cubic PdCs2F6 (Fm-3m) was studied in HSE06, where its calculated least direct gap equals 4.68 eV and its calculated band gap with spin-orbit coupling equals 4.50 eV.

Within r2SCAN, cubic Nb15Hf (Pm-3m) is found to have a phonon energy below which half of the resistivity at 77 K lies of 11 meV.

Within HSE06 + spin-orbit coupling, CaMg5Bi4 (P-3m1) is found to have a undoped Seebeck coefficient with scattering by density of states (300 K) of 33 μV/K.

Within PBEsol, Hg2SiSe4 (I-4) (remark: doubtful) is found to have a mean electronic relative permittivity of 10.20 and a long-wavelength refractive index (mean over directions) of 3.194.

Within r²SCAN+U, Ag3MnF8 (R-3) is found to have an elastic constant (C15) of -0.6 GPa.

N-type conduction in monoclinic AgGeNbO5 (C2/c) was studied in HSE06 + spin-orbit coupling, where its Seebeck coefficient at 300 K (doping 1e+18 per cm³) equals -528 μV/K, its Seebeck coefficient at 300 K (doping 1e+19 per cm³) equals -332 μV/K, its Seebeck coefficient at 300 K (doping 1e+20 per cm³) equals -159 μV/K and its Seebeck coefficient at 300 K (doping 1e+21 per cm³) equals -70 μV/K.

orthorhombic Ag3LaSr (Cmcm) was studied in r2SCAN, where its site moments (La) equals 0.16 μB.

La3Y2ScTe6 (C2/m) was studied in r2SCAN, where its density of states within about 0.4 eV of the Fermi level equals 0.665 states/eV per atom.